Calculated properties

triclinic Al7BeMgLi3Sb4Te8 in P1 by r2SCAN+rVV10 => conventional cell volume (24 atoms) 699.1 Å³
orthorhombic Ni4Ti3Ge4 in Immm by vdW-DF3-opt1 => conventional cell volume (22 atoms) 298.0 Å³, volume per atom 13.54 Å³
orthorhombic ZnCu2La2 in Cmmm by r2SCAN meta-GGA => conventional cell volume (10 atoms) 228.4 Å³, volume per atom 22.84 Å³
tetragonal SnPbPt5 in P4/mmm by r2SCAN meta-GGA => conventional cell volume 126.2 Å³, number of formula units Z 1, volume per atom 18.03 Å³
zinc-blende AlP in F-43m by DFT-LDA => conventional cell volume 160.7 Å³, number of atoms in the cell 8
hexagonal Al2GaP3 in P6_3mc by r2SCAN-L => conventional cell volume 243.8 Å³, number of formula units Z 2, volume per atom 20.31 Å³
rhombohedral GaPrO3 in R-3c by r2SCAN meta-GGA => conventional cell volume (hexagonal axes, Z = 6) 348.9 Å³, volume per atom 11.63 Å³
paratellurite (TeO2) by BLYP => conventional cell volume 207.4 Å³, number of formula units Z 4
tetragonal CoMn2Ge in P4/mmm by MACE-MPA-0 (machine-learned potential) => conventional cell volume 48.86 Å³, number of atoms in the cell 4
cubic Ti2SrBaO6 in Fm-3m by SevenNet-0 (machine-learned potential) => conventional cell volume (40 atoms) 508.5 Å³
orthorhombic Au5Co2Si in Pbam by PET-OMat-S (machine-learned potential) => conventional cell volume (Z = 2) 258.0 Å³, volume per atom 16.12 Å³
orthorhombic WTe2 in Pmn2_1 by r2SCAN+rVV10 => conventional cell volume 316.1 Å³, number of atoms in the cell 12